{"compound": "Te4O9", "space_group": "R-3", "system": "oxygen vacancy defect (VO), site 18f at 0.02 0.17 0.26, in equilibrium with the phases into which the crystal would decompose", "method": "r²SCAN+rVV10 with HSE06 band edges", "remark": "further charges may be stable", "E_form at the VBM (q = +2) [eV]": -1.86, "E_form at the VBM (q = +1) [eV]": -0.14, "E_form at the VBM (q = 0) [eV]": 1.32}
{"compound": "AgCd2AlO4", "space_group": "I-42m", "system": "F on O's site, in equilibrium with the phases into which the crystal would decompose", "method": "r²SCAN with HSE06 band edges", "E_form at the VBM (q = +1) [eV]": -0.66, "E_form at the VBM (q = 0) [eV]": 0.68}